Calculated properties

MACE-MPA-0 (machine-learned potential) run on Ba2NiO6U [Fm-3m, no. 225] finished: unit cell volume = 603.8 Å³, number of atoms in the cell = 40
r2SCAN run on KN5 [Cmcm] finished: unit-cell volume (24 atoms) = 397.0 Å³
PBEsol run on Pb2YZn [P4/nmm, no. 129] finished: unit cell volume (8 atoms) = 192.9 Å³
HSEsol run on Cd4GeSe6 [Cc] finished: cell volume = 1150 Å³, number of atoms in the cell = 44
r2SCAN run on In2O5Pb3Se [P4/mmm, no. 123] finished: unit-cell volume (11 atoms) = 190.6 Å³, volume per atom = 17.33 Å³
PBE run on Li2NbO6Ta [R-3, no. 148] finished: cell volume (hexagonal axes) = 325.7 Å³, number of formula units Z = 3
r2SCAN run on AlBa2Pt2 [Fdd2, no. 43] finished: unit cell volume = 1064 Å³, number of atoms in the cell = 40
MACE-MPA-0 (machine-learned potential) run on Cu5O4PTe [P4/nmm, no. 129] finished: unit cell volume (Z = 2) = 299.7 Å³
PBEsol run on CsCl-type RuV finished: unit cell volume = 26.18 Å³, number of formula units Z = 1, volume per atom = 13.09 Å³
LDA run on MnB2 [P6/mmm] (remark: not the ground state) finished: cell volume = 21.57 Å³, number of atoms in the cell = 3
r2SCAN run on Co6MoTi [Pmm2, no. 25] finished: volume of the unit cell (Z = 1) = 95.04 Å³, volume per atom = 11.88 Å³
PBEsol run on tetragonal PTO [P4mm, no. 99] finished: volume of the unit cell (Z = 1) = 63.48 Å³
r²SCAN-L run on GeNa2S4Sr [R3c, no. 161] finished: unit cell volume (hexagonal axes) = 3329 Å³, number of formula units Z = 18, volume per atom = 23.12 Å³
PBEsol run on SSeZn2 [P-4m2, no. 115] finished: unit-cell volume = 82.83 Å³, number of formula units Z = 1
PET-MAD-S 1.6 (machine-learned potential) run on CMoW [P3m1, no. 156] finished: cell volume V (Z = 1) = 37.43 Å³
MS2 run on GeSn [Fmmm, no. 69] finished: unit cell volume = 362.1 Å³, number of atoms in the cell = 16, volume per atom = 22.63 Å³
PBE run on Hf4Ni3As6P2 [P-4m2] finished: cell volume = 246.8 Å³, number of atoms in the cell = 15
r2SCAN run on Nb5Se4 [I4/m, no. 87] finished: unit cell volume = 340.9 Å³, number of atoms in the cell = 18
PBE run on GeHg2Se4 [C2, no. 5] finished: unit cell volume = 395.3 Å³, number of formula units Z = 2
rigid-ion Morse (force field) run on MgO4Zn3 [P-4m2, no. 115] finished: cell volume V (8 atoms) = 94.15 Å³
LDA run on In2PSb [P3m1] finished: volume of the conventional unit cell = 116.6 Å³, number of formula units Z = 1
PBEsol run on MnRh [Pm-3m, no. 221] finished: unit cell volume (Z = 1) = 26.90 Å³, volume per atom = 13.45 Å³
r2SCAN run on Cr23C6-type B6Co23 finished: cell volume V (116 atoms) = 1116 Å³
HSE06 run on Al3AsInP3 [P3m1, no. 156] finished: unit cell volume = 178.7 Å³, number of formula units Z = 1, volume per atom = 22.34 Å³
rVV10 run on DyCuGe [P63mc] finished: unit cell volume (Z = 2) = 115.9 Å³, volume per atom = 19.32 Å³
r²SCAN+SOC run on CuP2SbTi2 [Pmm2, no. 25] finished: unit-cell volume (Z = 1) = 96.85 Å³
PET-OMat-S (machine-learned potential) run on Mg4NiRhCo2Sb4 [I222] finished: conventional cell volume = 453.2 Å³, number of atoms in the cell = 24
r2SCAN run on Mn2Pd3Cu2 [C2/m] finished: cell volume = 194.7 Å³, number of formula units Z = 2
PBEsol run on LaNi3 [R-3m, no. 166] finished: unit-cell volume (hexagonal axes, 36 atoms) = 526.3 Å³
r²SCAN+U run on F6FeNaSr [P-31c, no. 163] finished: unit-cell volume (Z = 2) = 267.5 Å³
PBEsol run on AlGe2InO7 [Imma, no. 74] finished: volume of the conventional unit cell = 436.8 Å³, number of formula units Z = 4, volume per atom = 9.927 Å³
r2SCAN run on PbSn4HgSe6 [P2/m] finished: volume of the conventional unit cell = 324.6 Å³, number of atoms in the cell = 12